formula	symmetry	functional	result
NiMnS3	R-3	r2SCAN	mean Bader basin volume (Ni) 10.1 Å³; mean Bader basin volume (Mn) 9.0 Å³; mean Bader basin volume (S) 20.0 Å³
intermetallic Y₃MnGa₁₂	P4/mmm	r2SCAN	mean Bader basin volume (Y) 15.2 Å³; mean Bader basin volume (Mn) 13.4 Å³; mean Bader basin volume (Ga) 19.5 Å³
Fe(H2PO4)3	R-3c	r2SCAN+U	mean Bader basin volume (Fe) 7.5 Å³; mean Bader basin volume (H) 2.2 Å³; mean Bader basin volume (P) 2.8 Å³; mean Bader basin volume (O) 16.7 Å³
La3CuGeS7	P63	r2SCAN	mean Bader basin volume (La) 20.8 Å³; mean Bader basin volume (Cu) 13.3 Å³; mean Bader basin volume (Ge) 12.1 Å³; mean Bader basin volume (S) 26.8 Å³
Y3Ag2Si3	Cmcm	r2SCAN	mean Bader basin volume (Y) 16.9 Å³; mean Bader basin volume (Ag) 21.3 Å³; mean Bader basin volume (Si) 23.6 Å³
intermetallic Ti₃Sn	Pm-3n	r2SCAN	mean Bader basin volume (Ti) 14.7 Å³; mean Bader basin volume (Sn) 29.0 Å³
titanium vanadium nitride Ti₃V₃N	Fd-3m	r2SCAN	mean Bader basin volume (Ti) 11.4 Å³; mean Bader basin volume (V) 15.8 Å³; mean Bader basin volume (N) 11.9 Å³
intermetallic Zr₄FeIr	I422	r2SCAN	mean Bader basin volume (Zr) 17.9 Å³; mean Bader basin volume (Fe) 20.3 Å³; mean Bader basin volume (Ir) 27.1 Å³